Simulation summary

CuNiAl12 in R-3 by PBEsol+DMFT => Sommerfeld coefficient γ 13.43 mJ/(mol K²)
CrMoSe4 in #187 by r2SCAN+rVV10 => isochoric molar heat capacity at 50 K 33.0 J/(mol K), isochoric molar heat capacity at 100 K 82.8 J/(mol K), isochoric molar heat capacity at 200 K 125.4 J/(mol K), isochoric molar heat capacity at 298 K 138.0 J/(mol K), isochoric molar heat capacity at 600 K 146.4 J/(mol K), isochoric molar heat capacity at 1000 K 148.8 J/(mol K)